Computed values

| Crystal | Symmetry | Theory | Total magnetic moment per formula unit [μB] |
|---|---|---|---|
| tetragonal Mn1 Zn8 | I4/mmm | DFT (r2SCAN) | 0.00 |